{"compound": "SrHfIr₂Al", "space_group": "I4̄m2, #119", "method": "r2SCAN", "E_hull [meV atom⁻¹]": 53, "energy of cohesion [eV atom⁻¹]": 6.00, "N(E_F) [per eV per atom]": 0.48, "bare electronic specific heat coefficient γ [mJ/(mol K²)]": 5.65, "theoretical density [g/cc]": 10.84, "formation energy with SOC [eV atom⁻¹]": -0.787}
{"compound": "Ba₅La₃Te₈", "space_group": "R3̄m, #166", "method": "r2SCAN+rVV10", "E_hull [meV atom⁻¹]": 33, "energy of cohesion [eV atom⁻¹]": 4.72, "N(E_F) [per eV per atom]": 0.44, "bare electronic specific heat coefficient γ [mJ/(mol K²)]": 16.6, "theoretical density [g/cc]": 5.68, "formation energy with SOC [eV atom⁻¹]": -1.973}